Calculations on Zr$_6$FeCo$_5$ [Cmmm, no. 65] with PBEsol+DMFT yield a γ$_{el}$ of 62.41 mJ/(mol K²).

Calculations on CV$_2$ [P$\bar{3}$m1, no. 164] with PBEsol+DMFT yield a γ$_{el}$ of 3.069 mJ/(mol K²). In experiments on VC0.5 (alloy, orthorhombic, Pbcn), the Sommerfeld coefficient is 2.27 mJ/(mol K²).

With harmonic phonons (r²SCAN+U, with PBEsol+U's Born charges), we obtain for Ca$_2$MnF$_6$ [P$\bar{3}$m1, no. 164] a frequency of the most unstable phonon mode from r²SCAN+U (negative, or 0 if all modes are stable) of 0 cm⁻¹, a maximum phonon frequency ω$_{max}$ calculated with r²SCAN+U of 466 cm⁻¹, an average phonon frequency (r2SCAN+U) of 252 cm⁻¹, a first phononic bandgap edge ratio f$_{upper}$/f$_{lower}$ from r2SCAN+U (1 when there is no gap) of 1, a zero-point energy (r2SCAN+U) of 46.8 meV atom⁻¹ and a vibrational contribution to the entropy at T = 298 K from r2SCAN with a Hubbard U correction of 216.0 J/(mol K).

Calculations on WFeNiIr [I$\bar{4}$m2, no. 119] with r2SCAN yield a hull distance of 64 meV atom⁻¹, a cohesive energy E$_c$ of 6.24 eV per atom, a total DOS at the Fermi energy of 0.48 per eV per atom, a band-structure Sommerfeld coefficient γ$_{band}$ of 4.48 mJ/(mol K²), a theoretical density of 15.61 g/cc and a ΔE$_f$ with SOC of -0.138 eV per atom.

Calculations on Sc7In24SbS48 [R3] (element: Sb) with a learned potential, harmonic, on a structure that the potential relaxed and DFT didn't yield an upper edge divided by lower edge of the lowest-frequency gap in the phonon spectrum computed with a machine-learning force field (1 without a gap) of 1, a ZPE (MLIP) of 37.3 meV atom⁻¹, a harmonic lattice entropy at 298 K from ML force field phonons of 2456 J/(mol K), a MLIP-predicted mean antimony phonon frequency of 111 cm⁻¹ and an rms displacement of Sb along one axis at 298 K from a machine-learned potential of 0.107 Å.

With r2SCAN, we obtain for Y$_2$IrInC [P4/mmm, no. 123] a hull distance of 79 meV atom⁻¹, a cohesive energy E$_c$ of 5.70 eV per atom, a total DOS at the Fermi energy of 0.45 per eV per atom, a band-structure Sommerfeld coefficient γ$_{band}$ of 5.25 mJ/(mol K²), a theoretical density of 8.25 g/cc and a ΔE$_f$ with SOC of -0.624 eV per atom.

Calculations on TiCoIrAg [P4$_2$22, no. 93] with PBEsol+DMFT yield a γ$_{el}$ of 21.016 mJ/(mol K²).

Calculations on RuTeSe [P2$_1$3, no. 198] with r2SCAN yield a constant-volume heat capacity at 50 K of 14.7 J/(mol K), a constant-volume heat capacity at 100 K of 43.5 J/(mol K), a constant-volume heat capacity at 200 K of 64.5 J/(mol K), a constant-volume heat capacity at 298 K of 69.9 J/(mol K), a constant-volume heat capacity at 600 K of 73.5 J/(mol K) and a constant-volume heat capacity at 1000 K of 74.4 J/(mol K).

Calculations on TiSe$_2$ [Pnma, no. 62] with PBEsol+DMFT yield a γ$_{el}$ of 0.537 mJ/(mol K²).

Calculations on Sc$_5$CoAg$_2$ [Pbam, no. 55] with r2SCAN yield a hull distance of 47 meV atom⁻¹, a cohesive energy E$_c$ of 4.01 eV per atom, a total DOS at the Fermi energy of 0.80 per eV per atom, a band-structure Sommerfeld coefficient γ$_{band}$ of 15.12 mJ/(mol K²) and a theoretical density of 5.18 g/cc.

Calculations on RhPdZnGa [P4mm] with r2SCAN yield a hull distance of 37 meV atom⁻¹, a cohesive energy E$_c$ of 4.10 eV per atom, a total DOS at the Fermi energy of 0.30 per eV per atom, a band-structure Sommerfeld coefficient γ$_{band}$ of 2.88 mJ/(mol K²) and a theoretical density of 10.4 g/cc.

Calculations on amorphous In$_2$O$_3$-ZnO-Ga$_2$O$_3$-SnO$_2$ (molar ratio 50.4:33.1:7.1:9.4) with r²SCAN+rVV10 (remark: a learned potential made the glass) yield a vibrational contribution to the entropy at 300 K of 2.68 k_B per atom and a zero-point energy of 60.7 meV atom⁻¹.

With r2SCAN, we obtain for Ag9In4 with Pt on 14 of 36 Ag sites and Bi on 2 of 16 In sites (remark: it fails the test of stability) a (V$_{compound}$ − V$_{elements}$)/V$_{elements}$ of -7.55 %, a formation energy (E$_{form}$) of -0.234 eV/atom and an E$_{hull}$ (compound itself excluded from the hull) of 0.090 eV/atom.

Calculations on amorphous Co$_{44}$Fe$_{20}$Si$_{19}$B$_{17}$ with r2SCAN (remark: a learned potential made the glass) yield a vibrational contribution to the entropy at 300 K of 2.84 k_B per atom and a zero-point energy of 52.1 meV atom⁻¹.

With r2SCAN, we obtain for CeHf$_7$O$_{16}$ [P1, no. 1] a phonon contribution to the entropy (T = 50 K) of 29 J/(mol K), a phonon contribution to the entropy (T = 100 K) of 115 J/(mol K), a phonon contribution to the entropy (T = 200 K) of 302 J/(mol K), a phonon contribution to the entropy (T = 298 K) of 468 J/(mol K), a phonon contribution to the entropy (T = 600 K) of 828 J/(mol K) and a phonon contribution to the entropy (T = 1000 K) of 1118 J/(mol K).

Calculations on TiNiGa [P-62m] with r2SCAN yield a hull distance of 0.0 meV atom⁻¹, a cohesive energy E$_c$ of 4.64 eV per atom, a total DOS at the Fermi energy of 0.44 per eV per atom, a band-structure Sommerfeld coefficient γ$_{band}$ of 3.15 mJ/(mol K²) and a theoretical density of 7.16 g/cc.